Computed values

intermetallic Cr₂Pd₃Pt₃ (Fmmm) by r2SCAN (remark: another spin order may be lower) => M_tot 5.86 μB per formula unit
intermetallic Mg₂GdAu (I4/mmm) by PBEsol+U => magnetic moment 0.00 μB per formula unit
Ta2CrTe6 (C2/m) by r2SCAN+rVV10 (remark: other calculations of this phase find no net moment) => total spin moment per formula unit 3.44 μB
BaAl₂Ti₂O₈ (barium aluminum titanium oxide) (P3̄) by HSE06 => net magnetic moment 0.00 μB per formula unit
intermetallic La₂Co (Pnma) by r2SCAN => net moment 0.00 μB/formula unit
Bi2Mn2Se5 (P-3m1) by r2SCAN => net moment m per formula unit 0.00 Bohr magnetons
intermetallic FePt₁₅Zn₄ (P4/mmm) by r2SCAN => magnetic moment 0.00 μB/formula unit
SrMg₃Si₄O₁₂ (C2) by r2SCAN => magnetic moment per formula unit 0.00 μB